DFT results

* indium aluminum arsenide (In3AlAs4) in P-43m, No. 215: r2SCAN ⟨ε_static⟩ 13.6, mean polar optical phonon energy 30 meV, ⟨ħω_ph⟩ 21 meV
* magnesium molybdenum oxide (Mg3MoO6) in R3, No. 146: r2SCAN ⟨ε_static⟩ 17.0, mean polar optical phonon energy 82 meV, ⟨ħω_ph⟩ 49 meV
* strontium titanium oxide (Sr6TiO8) in Fm-3m, No. 225: r2SCAN ⟨ε_static⟩ 20.6, mean polar optical phonon energy 60 meV, ⟨ħω_ph⟩ 32 meV